Simulation summary

AgVTeO₆ (P3̄1c) was studied in r²SCAN, where its energy above the convex hull equals 36 meV per atom, its crystal binding energy relative to isolated atoms equals 4.39 eV/atom, its D_calc equals 5.61 g/cc and its formation energy per atom including spin-orbit coupling equals -1.400 eV/atom. C on Zr's site in ZrO2 (Pca21) was studied in r2SCAN with HSE06 band edges (remark: further charges may be stable), where its (0/2-) charge transition level above the VBM equals 4.07 eV and its (0/2-) charge transition level below the CBM equals 1.43 eV. ZrAuGa (P6̄m2) was studied in r²SCAN, where its 4d orbital population per Zr atom (occupied states) equals 3.0, its normalized first moment of the occupied Zr 4d projected density of states about EF equals -2.46 eV, its 5d orbital population per Au atom (occupied states) equals 9.4, its normalized first moment of the occupied Au 5d projected density of states about EF equals -5.63 eV, its 4s orbital population per Ga atom (occupied states) equals 1.2 and its normalized first moment of the occupied Ga 4s projected density of states about EF equals -7.18 eV. Within HSE06 + spin-orbit coupling, hole-type charge carriers in BeZnSn₂As₄ (I4̄) is found to have a Seebeck coefficient (1e+18 cm⁻³ doping, 900 K) of 604 uV/K, a Seebeck coefficient (1e+19 cm⁻³ doping, 900 K) of 411 uV/K, a Seebeck coefficient (1e+20 cm⁻³ doping, 900 K) of 229 uV/K and a Seebeck coefficient (1e+21 cm⁻³ doping, 900 K) of 99 uV/K. Hf₂FeCoRh₂Al₂ (P4̄m2) was studied in r2SCAN + spin-orbit coupling, where its magnetocrystalline anisotropy constant equals 0.54 MJ/m³ and its MCA energy equals 0.39 meV per magnetic atom. Within r²SCAN, LaF₃ (Pmmn) is found to have a Pugh's ratio B/G of 2.61, a longitudinal acoustic velocity of 4.37 km s⁻¹, a vt of 2.20 km s⁻¹, a vm of 2.47 km s⁻¹, a Debye temperature of 315 K and a minimal lattice thermal conductivity (k_min) of 0.90 W m⁻¹ K⁻¹. In experiments on LaF3 (hexagonal, P-3c1), the Debye temperature is 392 K. K₃YBi₂S₆ (C2/m) was studied in r2SCAN shifted to the HSE06 gap + spin-orbit coupling, where its refractive index n (λ → ∞) equals 2.61, its electronic dielectric constant equals 6.81, its n(589 nm) equals 2.97, its long-wavelength Δn equals 0.260, its birefringence Δn at 589 nm equals 0.434 and its direct absorption edge (α = 1 μm⁻¹) equals 2.48 eV. Sr2Sb2S5 (Ima2) was studied in r2SCAN+rVV10 shifted to the HSE06 gap, where its calculated optical absorption onset relative to Eg equals 0.20 eV, its direct absorption edge (α = 10 μm⁻¹) equals 2.11 eV, its direct contribution to the absorption coefficient at 589 nm equals 9.8 per μm and its ideal PCE at 0.5 μm absorber thickness (direct transitions only) equals 27.1 %. Within SevenNet-l3i5 (machine-learned potential), K6O2Se (P-31m) is found to have a bulk elastic modulus of 24 GPa. Within r2SCAN+rVV10, OsSbTe (Pbca) is found to have a net spin moment of 0.0 Bohr magnetons per atom. Within r²SCAN, Y₅CN₄ (R3̄m) is found to have an EFG Vzz (C) of -2.73 ×10²¹ V/m² and an EFG asymmetry parameter η at the C site of 0.00. Within r2SCAN+rVV10, C₁₄H₂₀O₂ (P1̄) is found to have a C24 of 7.1 GPa, a C25 of 5.5 GPa, a C26 of 8.8 GPa, a C34 of 6.0 GPa, a C35 of 6.7 GPa and a C36 of 5.0 GPa. Within PET-OMat-S (machine-learned potential), Al₇P₄As₂Sb (R3m) is found to have a G_VRH of 39.84 GPa, an E_VRH of 100.6 GPa, a C11 of 127.3 GPa, a C12 of 43.67 GPa, a C13 of 37.11 GPa and a C33 of 145.5 GPa. double perovskite Ba2YSbO6 (Fm-3m) was studied in mBJ (remark: doubtful), where its mh* (harmonic average over directions) equals 1.701 m₀. Within r2SCAN with HSE06 band edges, K on Rb's site in Rb4Mg3H10 (Cmce) (site 8f at 0 0.04 0.36, in equilibrium with the phases into which the crystal would decompose) is found to have a formation energy (charge +2, Fermi level at VBM) of -2.78 eV and a formation energy (charge 0, Fermi level at VBM) of 0.08 eV. Within r²SCAN, W₃Rh₂Ir₃ (Immm) is found to have a C_abs/V of a small sphere in water (400–700 nm) of 7.5 μm²/μm³ and a C_abs/V of a small sphere in water (700–1350 nm) of 2.9 μm²/μm³.